hexagonal LaCuSi (No. 187) by r²SCAN -> basal-plane ρλ 24.56 10⁻¹⁶ Ω m², ρλ product along [001] 40.51 10⁻¹⁶ Ω m²
rhombohedral Sc2CuZn3 (No. 166) by GGA-PBEsol -> basal-plane ρλ 11.77 10⁻¹⁶ Ω m², ρλ product along [001] 12.71 10⁻¹⁶ Ω m², ν_VRH 0.269, polycrystalline longitudinal elastic wave velocity vl 5.283 km/s, vt (polycrystal) 2.969 km/s, Debye characteristic temperature from elastic data 392.5 K
Y3Zn2Ga (P4/mmm) by GGA-PBEsol -> basal-plane ρλ 14.38 10⁻¹⁶ Ω m², ρλ product along [001] 20.40 10⁻¹⁶ Ω m², ν_VRH 0.271, polycrystalline longitudinal elastic wave velocity vl 4.497 km/s, vt (polycrystal) 2.522 km/s, Debye characteristic temperature from elastic data 298.8 K
tetragonal ScHfZr2 (No. 123) by r²SCAN -> basal-plane ρλ 8.320 10⁻¹⁶ Ω m², ρλ product along [001] 9.465 10⁻¹⁶ Ω m²
tetragonal SrCu2P (No. 119) by r²SCAN -> basal-plane ρλ 20.48 10⁻¹⁶ Ω m², ρλ product along [001] 14.69 10⁻¹⁶ Ω m²
tetragonal Ir3Rh (No. 123) by GGA-PBEsol -> basal-plane ρλ 3.963 10⁻¹⁶ Ω m², ρλ product along [001] 4.306 10⁻¹⁶ Ω m²
trigonal ZrNi2P2 (No. 164) by GGA-PBEsol -> basal-plane ρλ 9.275 10⁻¹⁶ Ω m², ρλ product along [001] 7.697 10⁻¹⁶ Ω m², ν_VRH 0.312, polycrystalline longitudinal elastic wave velocity vl 6.579 km/s, vt (polycrystal) 3.442 km/s, Debye characteristic temperature from elastic data 475.2 K
Zn3C (R-3m) by GGA-PBEsol -> basal-plane ρλ 7.995 10⁻¹⁶ Ω m², ρλ product along [001] 11.97 10⁻¹⁶ Ω m²